When monoclinic Lu₁₂CoTa₃O₂₈ [C2, No. 5] is calculated with PBE0, the unit cell volume is 1108 Å³, the number of formula units Z is 2 and the volume per atom is 12.59 Å³. We ran PBEsol on Mn3PtN [P-4m2] and found that its unit cell volume is 56.38 Å³ and its number of formula units Z is 1. We ran PBEsol on rhombohedral Pt₃Sn₂Pb [R32, No. 155] and found that its unit cell volume (hexagonal axes) is 743.0 Å³ and its number of atoms in the cell is 36. When cubic Lu₂HgS₄ [Fd-3m, No. 227] is calculated with r²SCAN+rVV10, the unit cell volume is 1342 Å³ and the number of atoms in the cell is 56. We ran PBE on GaAlSb2 [F-43m] and found that its unit cell volume is 1928 Å³ and its number of formula units Z is 16. When rhombohedral Hf₂BO [R-3m, No. 166] is calculated with PBEsol, the unit cell volume (hexagonal axes, Z = 3) is 151.2 Å³ and the volume per atom is 12.60 Å³. We ran r²SCAN on tetragonal Co₃Ge₄ [I4₁22, No. 98] and found that its unit cell volume (Z = 4) is 386.1 Å³. When rhombohedral PbSnAs₂ [R3m, No. 160] is calculated with LDA, the unit cell volume (hexagonal axes) is 380.4 Å³ and the number of formula units Z is 3. When trigonal Pb₃Sn₃S₄Se₂ [P3m1, No. 156] is calculated with PBEsol, the unit cell volume (12 atoms) is 305.9 Å³ and the volume per atom is 25.49 Å³. We ran HSE06 on tetragonal MgCrSi₄O₁₀ [P4/ncc, No. 130] and found that its unit cell volume (Z = 4) is 774.4 Å³. We ran PBEsol on orthorhombic TbMgNi [Cmcm, No. 63] and found that its unit cell volume (Z = 4) is 247.8 Å³. We ran PBEsol on rhombohedral MgIr₄O₈ [R3m, No. 160] and found that its unit cell volume (hexagonal axes) is 474.3 Å³ and its number of atoms in the cell is 39. When Au2In [P63/mmc] is calculated with PBE, the unit cell volume is 117.8 Å³ and the number of formula units Z is 2. When rock-salt CaTe [Fm-3m] is calculated with PBEsol, the unit cell volume (Z = 4) is 250.0 Å³. We ran PBE on B2 LiHg and found that its unit cell volume (2 atoms) is 34.49 Å³. We ran r²SCAN on trigonal UCu₂P₂ [P-3m1, No. 164] and found that its unit cell volume is 84.38 Å³ and its number of formula units Z is 1.